First-principles data

DFT (PBEsol) run on O4SnTi (space group I-4m2, no. 119) finished: conventional cell volume (12 atoms) = 151.8 Å³
optB88-vdW run on B33 ZrNi (space group Cmcm) finished: conventional cell volume (Z = 4) = 133.4 Å³
r2SCAN meta-GGA run on Rb2Li3Cl5 (space group Immm) finished: conventional cell volume (20 atoms) = 496.2 Å³, volume per atom = 24.81 Å³
r2SCAN meta-GGA run on Cl3LiSc (space group Fddd, no. 70) finished: conventional cell volume = 1678 Å³, number of atoms in the cell = 80, volume per atom = 20.97 Å³
DFT-LDA run on indium phosphide (space group P4_2/mnm, no. 136) finished: conventional cell volume = 208.2 Å³, number of atoms in the cell = 8
r2SCAN meta-GGA run on ScCrS3 (space group P6322) finished: conventional cell volume = 191.6 Å³, number of formula units Z = 2
r²SCAN+rVV10 run on SbTe (space group P-3m1, no. 164) finished: conventional cell volume = 388.8 Å³, number of formula units Z = 6
DFT (PBEsol) run on BrCl3H4Sr4 (space group I4mm, no. 107) finished: conventional cell volume (24 atoms) = 465.4 Å³, volume per atom = 19.39 Å³
SevenNet-l3i5+D3(BJ) (machine-learned potential) run on Cl6IN (space group P-42_1m, no. 113) finished: conventional cell volume = 455.3 Å³, number of formula units Z = 2, volume per atom = 28.46 Å³
r²SCAN+rVV10 run on rhombohedral bismuth ferrite finished: conventional cell volume (hexagonal axes) = 367.5 Å³, number of formula units Z = 6, volume per atom = 12.25 Å³
r2SCAN meta-GGA run on AlNiY (space group P-62m, no. 189) finished: conventional cell volume = 162.5 Å³, number of atoms in the cell = 9
HSE06 hybrid DFT run on Au2MgY (space group P4/mmm, no. 123) finished: conventional cell volume (Z = 1) = 82.30 Å³